Crystal & Space group & Functional & Average atomic basin volume of calcium from Bader analysis [Å³] & Average atomic basin volume of scandium from Bader analysis [Å³] & Average atomic basin volume of iron from Bader analysis [Å³] \\
\hline
CaSc3Fe & Pm-3m, cubic & r2SCAN & 18.1 & 19.6 & 48.2 \\